First-principles data

crystal  space group  case  theory  remark  magnetocrystalline anisotropy (positive for an easy axis) [meV/atom]  magnetocrystalline anisotropy per volume (positive for an easy axis) [MJ/m³]
CoCaSb<sub>2</sub>  #129  6 GPa  DFT-PBEsol  doubtful: differences from other cells or methods may come from unequal k-meshes, smearings or other settings  0.012  0.097